- tetragonal Au2Rb3Br [I4/mmm, #139]: r²SCAN density 4.82 g/cm³, energy above competing phases 55 meV/atom, cohesive energy 2.56 eV/atom
- monoclinic PmPr2Cs3S6 [C2/m, #12], V_Pm defect, in the growth that favours it most: r²SCAN+rVV10 with HSE06 band edges (remark: further charges may be stable) formation energy with Fermi level at valence band top (charge -3) 7.68 eV
- diamond-cubic Ge [Fd-3m], interstitial K: DD-RSH-CAM transition level above valence band (+1/0) 0.69 eV, transition level below conduction band (+1/0) 0.00 eV
- PuBr3-type DyCl3, holes in the valence band: HSE highest power factor over relaxation time (300 K) 8.6 ×10¹⁰ W/(m K² s), highest power factor over relaxation time (600 K) 21 ×10¹⁰ W/(m K² s), highest power factor over relaxation time (900 K) 34 ×10¹⁰ W/(m K² s)
- orthorhombic Zn3Au2Cu3 [Pmmm, #47]: r²SCAN (remark: metallic, and in good metals electrons carry most of the heat) bulk over shear modulus 3.71, longitudinal sound speed 4.05 km/s, transverse sound speed 1.80 km/s, mean sound speed 2.03 km/s, Debye temperature 252 K, minimum lattice thermal conductivity 0.74 W/(m K)
- YNbSe4 [I41/a]: MACE-MPA-0+D3(BJ) (machine-learned potential) volume 24.8 Å³ per atom
- monoclinic Co3IrTe8 [C2/m, #12], 2D sheet, 1 layer: rVV10 cleavage energy 0.77 J/m²
- orthorhombic ZnSn2O10P2 [Fdd2, #43]: r²SCAN field gradient Vzz (Zn) -7.01 ×10²¹ V/m², field gradient's asymmetry (Zn) 0.49, quadrupole coupling size (Zn) 20.7 MHz, highest NQR line (Zn) 5.95 MHz, field gradient Vzz (Sn) -19.4 ×10²¹ V/m², field gradient's asymmetry (Sn) 0.35